First-principles data

La4O2Se3S in Pmc21
functional: PBEsol
unit-cell volume: 484.3 Å³
number of atoms in the cell: 20
volume per atom: 24.22 Å³